First-principles data

YInBr₄ (No. 12) by r²SCAN+rVV10 shifted to the HSE06 gap => onset of direct absorption at 1 per μm 3.78 eV, calculated onset above band gap 0.85 eV, onset of direct absorption at 10 per μm 4.12 eV, direct absorption at 589 nm 0.00 per μm, efficiency of an ideal solar cell 0.5 μm thick by direct absorption 1.6 %
Sr₂YGaTe₅ (No. 36), (100) surface plane, outermost layer Sr₂YGaTe₅, subsurface Sr₂YGaTe₅ by r²SCAN+rVV10 => outer atoms move out from slab middle (Sr) -0.27 Å, outer atoms move out from slab middle (Y) -0.38 Å, outer atoms move out from slab middle (Ga) -0.48 Å
RbLuSe₂ (No. 166), mobile electrons by HSE06 with spin–orbit coupling => Seebeck coefficient at 900 K (doping 1e+18 per cm³) -665 μV/K, Seebeck coefficient at 900 K (doping 1e+19 per cm³) -467 μV/K, Seebeck coefficient at 900 K (doping 1e+20 per cm³) -273 μV/K, Seebeck coefficient at 900 K (doping 1e+21 per cm³) -108 μV/K
La₃MnO₆ (No. 36) by r²SCAN+U and HSE06 => largest shear thickness coupling k2 0.1 %, largest clamped film e31f 0.32 C/m², largest harvesting figure 0.57 GPa
Ag₃BiSe₄ (No. 215) by PBEsol => bulk modulus 55 GPa
SrAu₄In (No. 216) by BEEF-vdW => bulk modulus 64 GPa
V₂OF₅ (No. 1), at 300 K by r²SCAN+U => frequency below which heat is carried in 100 nm grains (50%) 96 cm-1, frequency below which heat is carried in 100 nm grains (90%) 282 cm-1
MgYNiCu (No. 216) by r2SCAN => density of states within about 0.2 eV of the Fermi level 0.660 states/eV per atom, mean Fermi velocity 5.619 10⁵ m/s, Drude plasma energy (mean over directions) 5.702 eV, resistivity times mean free path, ρλ (mean over directions) 9.093 10⁻¹⁶ Ω m²